Calculated properties

Within r2SCAN, Cu2 Hg3 Ni2 Ti4 [I4/mmm] is found to have a cell volume (22 atoms) of 345.6 Å³.

Within r2SCAN, Gd2 O5 Zr1 [Pnma] is found to have a cell volume (32 atoms) of 473.3 Å³.

Al1 Au1 S2 [R-3m] was studied in PET-OMAD-S (machine-learned potential), where its cell volume (hexagonal axes, Z = 3) equals 227.7 Å³.

Within SevenNet-0 (machine-learned potential), La2RuAlO6 [R-3] is found to have a cell volume (hexagonal axes, 30 atoms) of 360.7 Å³.

Within r²SCAN+rVV10, O2 P2 Sr5 [P4_2/mbc] is found to have a cell volume of 1732 Å³, a number of atoms in the cell of 72 and a volume per atom of 24.06 Å³.

Within HSEsol, H3 K3 S2 Si1 [I4cm] is found to have a cell volume of 795.6 Å³ and a number of formula units Z of 4.

Within PET-MAD-S 1.6 (machine-learned potential), Y8P4Te3Se [Imm2] is found to have a cell volume of 823.0 Å³, a number of atoms in the cell of 32 and a volume per atom of 25.72 Å³.

O6 Pb2 Sn1 Ti1 [P4mm] was studied in LAK, where its cell volume (Z = 1) equals 134.6 Å³.

TiBeSi [I41md] was studied in r2SCAN, where its cell volume equals 154.4 Å³, its number of formula units Z equals 4 and its volume per atom equals 12.87 Å³.

Within r2SCAN, body-centered orthorhombic beryllium hydride is found to have a cell volume of 281.2 Å³ and a number of atoms in the cell of 36.

H1 Ni2 [R-3m] was studied in PBE, where its cell volume (hexagonal axes) equals 71.41 Å³, its number of formula units Z equals 3 and its volume per atom equals 7.934 Å³.

Within BEEF-vdW, Pb3SeTe2 [Immm] is found to have a cell volume of 415.8 Å³ and a number of formula units Z of 2.